DFT results

Formula	Symmetry	Case	Theory	Remark	Result
CuAl2-type Zr$_2$Fe	-	(110) face, terminated by half a layer of Zr, with Zr beneath	r2SCAN	-	surface energy 1.8 J/m2
La3LuS4	Cmmm	-	r2SCAN+SOC	-	calculated band gap 0.0 eV
GaS on BiTeBr	-	-	r2SCAN+rVV10	-	binding energy 10.8 meV/Å²; spacing 3.45 Å; interface dipole -0.0202 eV
monoclinic BeSiAsP	Cc, No. 9	-	Boltzmann equation in r2SCAN+rVV10	-	share of the lattice thermal conductivity that is tunnelling between modes at 300 K by the Boltzmann equation in r2SCAN 0.00 %; ratio of the best direction's lattice thermal conductivity to the worst's at 300 K by the Boltzmann equation in r2SCAN 1.09; lattice thermal conductivity in its worst direction at 300 K by the Boltzmann equation in r2SCAN 76.20 W/(m K); mean width of the phonons, as a share of their frequency, at 300 K by the Boltzmann equation in r2SCAN 0.30 %; mean lattice thermal conductivity in r2SCAN with dispersion forces at 300 K 78.7 W/(m K)
Ce6Mg23P	Fm-3m	-	r2SCAN	metallic, and in good metals electrons carry most of the heat	bulk over shear modulus 1.57; longitudinal sound speed 4.89 km/s; transverse sound speed 2.87 km/s; mean sound speed 3.18 km/s; Debye temperature 321 K; minimum lattice thermal conductivity 0.68 W/(m K)
monoclinic Rb$_2$TcBr$_4$F$_2$	C2/m, No. 12	-	r2SCAN+rVV10	-	hole mass (at 25° from the normal to the ab plane) 2.6 m_e; hole mass (along b) 6.4 m_e; hole mass (at 6° from [10−1]) 9.9 m_e
MgS	P63mc	started as P63mc	HSE06	-	calculated band gap 4.6 eV
CsCl-type TiCo	-	-	r2SCAN	-	colour CIELAB (L*) 75; colour CIELAB (a*) 2; colour CIELAB (b*) -6; colour CIELAB (C*) 6
Al(100) deposited on AlInN$_2$(010) [wurtzite (10-10)]	-	-	r2SCAN+rVV10	this method failed a lab check: work of separation	work of separation 2.36 J/m²
monoclinic MnP$_2$O$_7$	P2$_1$/c, No. 14	-	HSE06	-	calculated band gap 2.9 eV
monoclinic CdSnSbP	Cc, No. 9	(11-1) face, terminated by half a layer of Sb, with Cd beneath, from the bulk band edges	r2SCAN+rVV10	-	surface ionization energy 4.9 eV
Nd(NO3)3·6H2O	P-1	-	r2SCAN+rVV10	-	nearest neighbours (H–O) 0.97 Å; nearest neighbours (N–O) 1.22 Å; nearest neighbours (Nd–O) 2.40 Å